Simulation summary

* Nb3SiB (space group Cmcm): r²SCAN permittivity at 633 nm (ε1) 4.1, permittivity at 633 nm (ε2) 21
* tetragonal Al$_2$MnW (space group P4mm, #99): r²SCAN permittivity at 633 nm (ε1) 22, permittivity at 633 nm (ε2) 25
* tetragonal CuGeAs$_2$ (space group I$\bar{4}$2d, #122): r²SCAN permittivity at 633 nm (ε1) 3.4, permittivity at 633 nm (ε2) 6.3
* ScAg8In2 (space group C2/m): r²SCAN permittivity at 633 nm (ε1) -15, permittivity at 633 nm (ε2) 23